Computed values

ZrCu4Zn [F-43m] was studied in r²SCAN, where its modulus of rigidity equals 65.2 GPa, its elastic modulus equals 171 GPa, its Poisson's ratio equals 0.31, its calculated density equals 8.39 g/cc, its bulk modulus of elasticity equals 148 GPa and its A_U equals 0.33.

Within r²SCAN, Ba2Nb2O7 [C2/m] is found to have a modulus of rigidity of 15.1 GPa, an elastic modulus of 41.2 GPa, a Poisson's ratio of 0.37, a calculated density of 4.23 g/cc, a bulk modulus of elasticity of 48.7 GPa and an A_U of 5.1.

Within r²SCAN, Hf3NiIr2ZnAl2 [Amm2] is found to have a modulus of rigidity of 61.5 GPa, an elastic modulus of 165 GPa, a Poisson's ratio of 0.34, a calculated density of 12.4 g/cc, a bulk modulus of elasticity of 169 GPa and an A_U of 3.3.

Ni4Ga3Ge [R3] was studied in r²SCAN, where its modulus of rigidity equals 75 GPa and its elastic modulus equals 196 GPa.

Within r²SCAN, MgCo6Ge6 [P6/mmm] is found to have a modulus of rigidity of 102 GPa, an elastic modulus of 256 GPa, a Poisson's ratio of 0.26, a calculated density of 8.13 g/cc, a bulk modulus of elasticity of 174 GPa and an A_U of 0.32.

FeBe12 [I4/mmm] was studied in r²SCAN, where its modulus of rigidity equals 126 GPa, its elastic modulus equals 280 GPa, its Poisson's ratio equals 0.11, its calculated density equals 2.58 g/cc, its bulk modulus of elasticity equals 120 GPa and its A_U equals 0.16. Measurements on it find a density of 2.446 g/cm³ (X-ray density).

Within r²SCAN+rVV10, Cs2TeSe2 [Cmc2_1] is found to have a modulus of rigidity of 10 GPa and an elastic modulus of 24 GPa.

brownmillerite-type Ca2Cr2O5 was studied in r²SCAN+U, where its modulus of rigidity equals 66.2 GPa, its elastic modulus equals 171 GPa, its Poisson's ratio equals 0.30, its calculated density equals 3.98 g/cc, its bulk modulus of elasticity equals 139 GPa and its A_U equals 0.20.

Within r²SCAN, monoclinic ReO2 [P2_1/c] is found to have a modulus of rigidity of 122 GPa, an elastic modulus of 312 GPa, a Poisson's ratio of 0.27, a calculated density of 11.1 g/cc, a bulk modulus of elasticity of 225 GPa and an A_U of 2.8. Measurements on it find a density of 11.4 g/cm³ (distorted rutile).

AuSn [Fm-3m] was studied in r²SCAN, where its modulus of rigidity equals 11.7 GPa, its elastic modulus equals 33.5 GPa, its Poisson's ratio equals 0.43, its calculated density equals 11.4 g/cc, its bulk modulus of elasticity equals 82.4 GPa and its A_U equals 82. Experimentally, AuSn (δ, NiAs type, P63/mmc) has a density of 11.74 g/cm³. Experimentally, AuSn (δ, P63/mmc) has a Young's modulus of 87 GPa (bulk specimen, nanoindentation) and a Poisson's ratio of 0.3 (bulk specimen, resonance).

LaPd2Au2Zn [Cmmm] was studied in r²SCAN, where its modulus of rigidity equals 38.3 GPa, its elastic modulus equals 104 GPa, its Poisson's ratio equals 0.36, its calculated density equals 11.7 g/cc, its bulk modulus of elasticity equals 124 GPa and its A_U equals 1.1.

Within GGA-PBEsol, YHfN2 [R-3m] is found to have a modulus of rigidity of 165 GPa and an elastic modulus of 398 GPa.

Within r²SCAN, Mg2ZnO3 [Cc] is found to have a modulus of rigidity of 47.1 GPa, an elastic modulus of 126 GPa, a Poisson's ratio of 0.34, a calculated density of 3.79 g/cc, a bulk modulus of elasticity of 133 GPa and an A_U of 2.4.

Within r²SCAN, MnAl3 [P4_2/mnm] is found to have a modulus of rigidity of 70 GPa and an elastic modulus of 168 GPa.

Ca6Si2N [Fm-3m] was studied in r²SCAN+rVV10, where its modulus of rigidity equals 39 GPa and its elastic modulus equals 90 GPa.

BaGe4O9 [P321] was studied in r²SCAN, where its modulus of rigidity equals 49.1 GPa, its elastic modulus equals 126 GPa, its Poisson's ratio equals 0.29, its calculated density equals 5.10 g/cc, its bulk modulus of elasticity equals 98.9 GPa and its A_U equals 0.08. Experimentally, BaGe4O9 (hexagonal) has a density of 5.09 g/cm³.

Within r²SCAN, Ti2NbMo5 [I4/mmm] is found to have a modulus of rigidity of 47.5 GPa, an elastic modulus of 133 GPa, a Poisson's ratio of 0.40, a calculated density of 8.75 g/cc, a bulk modulus of elasticity of 215 GPa and an A_U of 1.5.

Within r²SCAN, BiCuS [P1] is found to have a modulus of rigidity of 12.1 GPa, an elastic modulus of 32.8 GPa, a Poisson's ratio of 0.35, a calculated density of 7.06 g/cc, a bulk modulus of elasticity of 34.6 GPa and an A_U of 7.0.

Within r²SCAN, Mn9Ga5Al2 [P4/mmm] is found to have a modulus of rigidity of 68 GPa and an elastic modulus of 161 GPa.

Sc2Co2Zn [C2/c] was studied in r²SCAN, where its modulus of rigidity equals 35.1 GPa, its elastic modulus equals 94.3 GPa, its Poisson's ratio equals 0.34, its calculated density equals 5.78 g/cc, its bulk modulus of elasticity equals 101 GPa and its A_U equals 0.37.

PdIn2 [Fm-3m] was studied in r²SCAN, where its modulus of rigidity equals 27.7 GPa, its elastic modulus equals 75.3 GPa, its Poisson's ratio equals 0.36, its calculated density equals 8.54 g/cc, its bulk modulus of elasticity equals 90.1 GPa and its A_U equals 0.03.

Within r²SCAN, YZrTaN3 [P21/m] is found to have a modulus of rigidity of 146 GPa, an elastic modulus of 365 GPa, a Poisson's ratio of 0.25, a calculated density of 9.02 g/cc, a bulk modulus of elasticity of 241 GPa and an A_U of 0.21.

Within r²SCAN, Sc4Mg3Pt [P4/mmm] is found to have a modulus of rigidity of 31.3 GPa, an elastic modulus of 80.4 GPa, a Poisson's ratio of 0.29, a calculated density of 4.30 g/cc, a bulk modulus of elasticity of 59.8 GPa and an A_U of 2.8.

Within r²SCAN, NiAs-type PtSn is found to have a modulus of rigidity of 48 GPa and an elastic modulus of 130 GPa.

Mg2NiCuGeP [Pmm2] was studied in GGA-PBEsol, where its modulus of rigidity equals 47 GPa and its elastic modulus equals 122 GPa.

KBaRhH6 [F-43m] was studied in r²SCAN, where its modulus of rigidity equals 17.3 GPa, its elastic modulus equals 44.1 GPa, its Poisson's ratio equals 0.27, its calculated density equals 3.69 g/cc, its bulk modulus of elasticity equals 32.5 GPa and its A_U equals 0.02.

Within r²SCAN, Zr2NbB6 [P6/mmm] is found to have a modulus of rigidity of 223 GPa, an elastic modulus of 519 GPa, a Poisson's ratio of 0.17, a calculated density of 6.34 g/cc, a bulk modulus of elasticity of 258 GPa and an A_U of 0.24.

ErPt3Al5 [Pnma] was studied in r²SCAN, where its modulus of rigidity equals 46.8 GPa, its elastic modulus equals 127 GPa, its Poisson's ratio equals 0.35, its calculated density equals 9.71 g/cc, its bulk modulus of elasticity equals 144 GPa and its A_U equals 0.45.

Within r²SCAN, Sc7Pd3H8 [P4/mmm] is found to have a modulus of rigidity of 50 GPa and an elastic modulus of 131 GPa.

Within r²SCAN+U, MgMnV5O12 [P1] is found to have a modulus of rigidity of 41.1 GPa, an elastic modulus of 107 GPa, a Poisson's ratio of 0.30, a calculated density of 3.73 g/cc, a bulk modulus of elasticity of 82.6 GPa and an A_U of 1.0.

Within r²SCAN, HgSiN2 [Pna21] is found to have a modulus of rigidity of 89 GPa and an elastic modulus of 231 GPa.

TbCuPb [P6_3mc] was studied in r²SCAN, where its modulus of rigidity equals 51.3 GPa, its elastic modulus equals 126 GPa, its Poisson's ratio equals 0.23, its calculated density equals 10.6 g/cc, its bulk modulus of elasticity equals 77.1 GPa and its A_U equals 0.16.